First-principles data

When La3OS2 (space group P-3m1) is calculated with DFT-r2SCAN, the average partial charge on lanthanum by Bader partitioning is 1.53 e, the average partial charge on oxygen by Bader partitioning is -1.48 e and the average partial charge on sulfur by Bader partitioning is -1.55 e.
When electrons as charge carriers in Bi4Nb2O11 (space group P-1) is calculated with r2SCAN with spin–orbit coupling, the thermoelectric power at 600 K and a carrier density of 1e+18 cm⁻³ is -684 μV/K, the thermoelectric power at 600 K and a carrier density of 1e+19 cm⁻³ is -485 μV/K, the thermoelectric power at 600 K and a carrier density of 1e+20 cm⁻³ is -287 μV/K and the thermoelectric power at 600 K and a carrier density of 1e+21 cm⁻³ is -87 μV/K.
We ran DFT-r2SCAN on Ca3Al4Si2 (space group C2/m) and found that its bare Drude plasma energy is 3.06 eV, its lowest of the three principal unscreened plasma energies is 2.76 eV, its energy of the lowest plasmon mode is 13.25 eV, its solar absorptivity of the opaque material is 55 %, its daylight transmission at 10 nm thickness is 26 % and its bandwidth of hyperbolic dispersion is 0.00 eV.
We ran r2SCAN+rVV10 on Mo2Sn2S7Se (space group P3m1) (at 1 GPa) and found that its theoretical VBM–CBM gap is 0.0 eV.
When La2Pt4Ge3Si (space group P-4m2) is calculated with DFT-r2SCAN, the Ge 4s PDOS per atom integrated over occupied states is 1.4, the centroid of the occupied Ge 4s PDOS (E_F = 0) is -9.28 eV, the Ge 4p PDOS per atom integrated over occupied states is 2.8, the centroid of the occupied Ge 4p PDOS (E_F = 0) is -3.81 eV, the Si 3p PDOS per atom integrated over occupied states is 2.7 and the centroid of the occupied Si 3p PDOS (E_F = 0) is -3.78 eV.
When NiPtBr6 (space group R-3) is calculated with PBEsol+DMFT (remark: not the ground state), the largest screened d-shell local moment in the paramagnetic phase is 1.834 μB and the maximum instantaneous local moment of a d shell is 1.890 μB.
When CsCuTcBr6 (space group P312) is calculated with r2SCAN+rVV10, the energy above the hull (EAH) is 92 meV atom⁻¹, the atomisation energy per atom is 3.10 eV/atom and the ρ is 4.14 g/cm3.
We ran DFT-HSE06 on CdAlH5 (space group Immm) and found that its mean atomic volume is 11 A^3/atom.
When CsCu2VS4 (space group Ama2) is calculated with an optimally tuned hybrid (PBE-based), the tuned fraction of short-range exact exchange is 22.3 % and the spread Ω of the Wannier function used in the optimal tuning is 2.48 Å².
When Ag4Si5O12 (space group I-4) is calculated with DFT-r2SCAN, the ρ is 2.62 g/cm3, the energy relative to the most stable decomposition products is 87 meV atom⁻¹ and the atomisation energy per atom is 5.40 eV/atom.
We ran DFT-r2SCAN on La3In3Si (space group Imm2) (remark: doubtful: the average over energy may be far from the value at the Fermi level itself, and can even change the other way) and found that its electronic density of states near the Fermi level (within about 0.2 eV) is 0.739 states/eV per atom.
When Pd3Pt (space group Cmmm) is calculated with DFT-r2SCAN, the mean atoms-in-molecules (AIM) basin volume for Pd is 14.5 Å^3 and the mean atoms-in-molecules (AIM) basin volume for Pt is 16.6 Å^3.
We ran DFT-r2SCAN on Hf2ZrCu4Ge4 (space group Immm) and found that its bare Drude plasma energy is 3.57 eV, its lowest of the three principal unscreened plasma energies is 3.28 eV, its energy of the lowest plasmon mode is 17.23 eV, its solar absorptivity of the opaque material is 48 %, its daylight transmission at 10 nm thickness is 21 % and its bandwidth of hyperbolic dispersion is 0.00 eV.
We ran r2SCAN+rVV10 on C5H7N3OS (space group P-1) and found that its effective mass of electrons is 6.90 m0.
We ran DFT-r2SCAN on TiFeCoGe (space group F-43m) and found that its mean atomic volume is 12 A^3/atom.
When C8H18N10S2 (space group P-1) is calculated with r2SCAN+rVV10, the C 2p PDOS per atom integrated over occupied states is 3.0, the C 2p-band center vs. VBM (occupied states) is -5.53 eV, the H 1s PDOS per atom integrated over occupied states is 0.6, the H 1s-band center vs. VBM (occupied states) is -5.60 eV, the N 2p PDOS per atom integrated over occupied states is 3.3 and the N 2p-band center vs. VBM (occupied states) is -3.80 eV.
We ran DFT-r2SCAN on the (110) surface of Pd4AgHg3 (space group P4/mmm) and found that its surface energy γ is 1.0 J/m².
When carbon monoxide (space group Pnma) (at 0.5 GPa) is calculated with evGW0@PBEsol, the theoretical smallest direct gap is 11.45 eV.
When Ca2NiGe3 (space group Fmmm) is calculated with DFT-r2SCAN, the mean atoms-in-molecules (AIM) basin volume for Ca is 14.3 Å^3, the mean atoms-in-molecules (AIM) basin volume for Ni is 19.9 Å^3 and the mean atoms-in-molecules (AIM) basin volume for Ge is 26.1 Å^3.
We ran r2SCAN+rVV10 with HSE06 band edges on Sr3Sn2O7(100) (Cmcm) with an InP(100) (F-43m) overlayer and found that its E_v(InP) - E_v(Sr3Sn2O7) is 2.44 eV and its E_c(InP) - E_c(Sr3Sn2O7) is -0.31 eV.
When La4RuIn2 (space group P2_1/m) is calculated with DFT-r2SCAN, the NN La–Ru separation is 2.47 Å, the NN Ru–In separation is 2.81 Å and the nearest-neighbour In–In distance is 3.08 Å.
We ran r2SCAN+rVV10 on Sr4GeP4 (space group P-43n) and found that its elastic constant C11 is 104 GPa, its elastic constant C12 is 27.4 GPa and its elastic constant C44 is 29.5 GPa.
We ran r2SCAN+rVV10 on Sc6Sb5Te (space group C2/m) and found that its elastic constant C11 is 129 GPa, its elastic constant C12 is 37.8 GPa, its elastic constant C13 is 51.6 GPa, its elastic constant C22 is 128 GPa, its elastic constant C23 is 51.5 GPa and its elastic constant C33 is 114 GPa.
When BaAg2Zn4 (space group I4/mmm) is calculated with DFT-r2SCAN, the reflectivity at 450 nm is 66 %, the reflectivity at 550 nm is 60 %, the reflectivity at 633 nm is 59 % and the reflectivity at 650 nm is 60 %.